Computed values

Mobile electrons in Ga2SnO4 in No. 40 was studied in r²SCAN + spin-orbit coupling, where its S (300 K, doping 1e+18 cm⁻³) equals -575 uV/K, its S (300 K, doping 1e+19 cm⁻³) equals -380 uV/K, its S (300 K, doping 1e+20 cm⁻³) equals -210 uV/K and its S (300 K, doping 1e+21 cm⁻³) equals -79 uV/K.

Within DFT (r2SCAN), the (21-30) wurtzite lithium chloride surface is found to have a surface energy σ of 0.27 J m-2.

Within r²SCAN+rVV10 shifted to the HSE06 gap, C14H7F4NO in No. 2 is found to have a refractive index n at 23° from [010] (λ = 589 nm) of 1.52, a principal refractive index at 589 nm (29° from a) of 2.07 and a principal refractive index at 589 nm (axis inclined 14° to c) of 2.59.

Within HSE06 + spin-orbit coupling, the In0.5Al0.3125Ga0.1875P–AlGaAs (43.75% Al) heterointerface, strained to GaAs (001) is found to have a conduction band offset of Al0.4375Ga0.5625As with respect to In0.5Al0.3125Ga0.1875P of 0.140 eV, a valence band offset of In0.5Al0.3125Ga0.1875P with respect to Al0.4375Ga0.5625As of -0.423 eV, a computed bandgap of In0.5Al0.3125Ga0.1875P of 2.198 eV and a computed bandgap of Al0.4375Ga0.5625As of 1.916 eV.

Within hybrid DFT (HSE06), NaSnF3 in Pnma is found to have a computed minimum direct band gap of 4.98 eV.

ordered Ba0.5Sr0.5Si2O2N2 in No. 1 was studied in DFT (r2SCAN), where its elastic modulus c11 equals 255 GPa, its elastic modulus c12 equals 41.1 GPa, its elastic modulus c13 equals 60.2 GPa, its elastic modulus c22 equals 255 GPa, its elastic modulus c23 equals 50.3 GPa and its elastic modulus c33 equals 185 GPa.

SrCa6Mg5 in Cmmm was studied in DFT (r2SCAN), where its elastic modulus c44 equals 24.6 GPa, its elastic modulus c55 equals 23.7 GPa and its elastic modulus c66 equals 7.0 GPa.

Within r²SCAN+rVV10, InSi2P in Pmn21 is found to have a volume of 22.6 Å³ per atom.

Br migration by the interstitial mechanism in C (diamond-cubic, charge +1) was studied in CCSD(T) embedded in RPA+ (remark: not checked against measurements), where its migration barrier in all three dimensions equals 5.53 eV.

Within DFT (r2SCAN), LaRh6Si4 in P-6m2 is found to have a formation energy of -1.03 eV atom⁻¹.

Within DFT (r2SCAN), FrUSbO6 in No. 74 is found to have a hull distance of 0.0 meV per atom, a ρ of 7.18 g/cc and a formation energy with SOC of -2.501 eV atom⁻¹.

Ti3In2Al in P4/mmm was studied in DFT (r2SCAN), where its spectral reflectance R(λ) at 450 nm equals 47 %, its spectral reflectance R(λ) at 550 nm equals 49 %, its spectral reflectance R(λ) at 633 nm equals 51 % and its spectral reflectance R(λ) at 650 nm equals 50 %.